compound & space group & method & remark & magnetic moment per formula unit [μB] \\
\hline
CuNi3Te4 & C2/m, monoclinic & r²SCAN+rVV10 & - & 0.00 \\
U2BiN2 & I4/mmm, tetragonal & WC & - & 3.03 \\
LaPd5Au2 & P4/mmm, tetragonal & r2SCAN meta-GGA & - & 0.00 \\
MnNi4Al3 & Im-3m, cubic & r2SCAN meta-GGA & - & 0.00 \\
H4CuO2F2 & C2/m, monoclinic & HSE12s & other calculations of this phase find no net moment & 1.00 \\
Rh4Co5 & I4/mmm, tetragonal & DFT (PBEsol) & - & 9.16 \\
CaY5P2S4 & C2/m, monoclinic & r2SCAN meta-GGA & - & 0.00 \\
KCa2MnCl8 & P2/m & r²SCAN+U+rVV10 & - & 0.00 \\
Ag2Sb2MnSe6 & C2/m, monoclinic & DFT-LDA & another spin order may be lower & 3.61 \\
Rb2Cd2O3 & P21/c & r2SCAN meta-GGA & - & 0.00 \\
Ti5MoAl2 & I4/mmm, tetragonal & r2SCAN meta-GGA & - & 3.0 \\
Ba4GeTe2 & Pbam, orthorhombic & r²SCAN+rVV10 & - & 0.00 \\